First-principles data

HSE gives Cu2NPZr6 [C2/m] a volume of the unit cell (20 atoms) of 360.5 Å³.
r²SCAN gives AsB2Ga2In2Sb5 [Pmm2] a volume of the unit cell (Z = 1) of 308.7 Å³.
r2SCAN+D4 gives Hf3PoTeTi [P4mm] a volume of the unit cell of 149.0 Å³, a number of atoms in the cell of 6 and a volume per atom of 24.83 Å³.
PET-MAD-S 1.6 (machine-learned potential) gives CSiSnTa [Pmm2] a volume of the unit cell (4 atoms) of 67.25 Å³.
rev-vdW-DF2 predicts that Br6Cd2Sr [R-3] has a volume of the unit cell (hexagonal axes, Z = 3) of 848.6 Å³.
r²SCAN gives AgCoS2 [P63/mmc] a volume of the unit cell (Z = 2) of 137.3 Å³.
GGA-PBEsol predicts that Eu4GeSTe4 [I4mm] has a volume of the unit cell (Z = 2) of 597.9 Å³.
GGA-PBE gives CoFe2Ni3Pd2 [Pmm2] a volume of the unit cell of 98.93 Å³ and a number of formula units Z of 1.
r2SCAN+rVV10 predicts that MgSc2Te6W [P1] has a volume of the unit cell (Z = 3) of 840.9 Å³.
Stillinger-Weber (force field) gives Hg4SSeTe2 [P3m1] a volume of the unit cell of 239.3 Å³ and a number of formula units Z of 1.
MACE-MPA-0 (machine-learned potential) gives NbZrO4 [P-4m2] a volume of the unit cell of 67.84 Å³, a number of formula units Z of 1 and a volume per atom of 11.31 Å³.
PET-OMat-S (machine-learned potential) predicts that Ba2MnMoSe6 [I4/m] (remark: not the ground state) has a volume of the unit cell (Z = 2) of 527.9 Å³ and a volume per atom of 26.40 Å³.